Calculated properties

Task: estimate the r²SCAN+D3(BJ) result for TiPt2S2Se4 (P3m1).
Answer: conventional cell volume 186.2 Å³, number of formula units Z 1 and volume per atom 20.69 Å³

Task: estimate the DFT (PBEsol) result for Y2NiIn (P4/mmm).
Answer: conventional cell volume 88.54 Å³ and number of formula units Z 1

Task: estimate the MACE-MPA-0 (machine-learned potential) result for NiCoIn (P63/mmc).
Answer: unit cell volume (6 atoms) 84.54 Å³

Q: What does hybrid DFT (HSE06) give for Mg2Cd2TeSe3 (C2)?
A: The volume of the conventional unit cell is 467.6 Å³ and the number of formula units Z is 2.

Q: What does r²SCANh give for 9R-BaRuO3 (R-3m)?
A: The volume of the conventional unit cell (hexagonal axes) is 617.9 Å³ and the number of formula units Z is 9.

Q: What does DFT (r2SCAN) give for CaRh3Si2 (Imma)?
A: The volume of the unit cell (24 atoms) is 380.6 Å³ and the volume per atom is 15.86 Å³.

Q: What does DFT (r2SCAN) give for BaSnSb2 (P4/nmm)?
A: The unit cell volume is 286.6 Å³, the number of atoms in the cell is 8 and the volume per atom is 35.83 Å³.

Q: What does DFT (r2SCAN) give for K2SeO3 (P-3m1)?
A: The volume of the unit cell is 229.1 Å³ and the number of atoms in the cell is 12.